Calculated properties

Task: estimate the r2SCAN+rVV10 result for Sr2SiSe4 (space group Pnma).
Answer: net moment 0.00 μB/formula unit

Task: estimate the r2SCAN+rVV10 result for Tl2MnSnSe4 (space group I-42m).
Answer: total magnetic moment per formula unit 0.00 μB

Task: estimate the r²SCAN result for AgCo₃ (space group Pm3̄m) (remark: another spin order may be lower).
Answer: total spin moment 5.78 μB/formula unit

Task: estimate the PW91 result for TaCrN₂ (space group P6̄) (remark: another spin order may be lower).
Answer: total magnetic moment 1.27 μB/formula unit

Task: estimate the LDA+U result for 1T-Gd₂CCl₂ (remark: other calculations of this phase find no net moment).
Answer: net magnetisation 14.0 μB per formula unit

Task: estimate the PBE+U result for TlNiPO₄ (space group C2/c).
Answer: net magnetic moment per f.u. 0.00 μB

Q: What does r2SCAN+rVV10 give for LiTlCl₄ (space group I4̄)?
A: The total spin moment per formula unit is 0.00 μB.

Q: What does r²SCAN give for MgZnV2F10 (space group C2) (remark: another spin order may be lower)?
A: The total spin moment is 4.00 μB per formula unit.

Task: estimate the r²SCAN result for Gd₂Re₂Si₂C (space group C2/m).
Answer: net magnetic moment 0.00 μB/formula unit

Task: estimate the r²SCAN result for HfTaSi (space group P-62m).
Answer: total spin moment per formula unit 0.00 μB

Task: estimate the HSE06+D3 result for CsBe2Al2SbTe4 (space group C222).
Answer: total spin moment per formula unit 0.00 μB

Q: What does r2SCAN+rVV10 give for RbCl5 (space group I4/mmm)?
A: The net moment is 0.00 μB/formula unit.

Q: What does r²SCAN give for MnAl4 (space group I4/m)?
A: The net moment is 0.00 μB/formula unit.

Task: estimate the GGA-PBEsol result for Co3Fe2 (space group C2/m).
Answer: total spin moment per formula unit 9.65 μB

Q: What does r2SCAN+U+rVV10 give for Na₂LiMnBr₆ (space group P1)?
A: The net magnetic moment is 4.0 μB per formula unit.

Task: estimate the r²SCAN result for ThOsSi3 (space group I4mm).
Answer: net moment 0.00 μB/formula unit